r2SCAN run on Sr6Ca2N4Se in R3m, #160 (remark: without LO-TO splitting) finished: highest zone-center phonon = 443 cm-1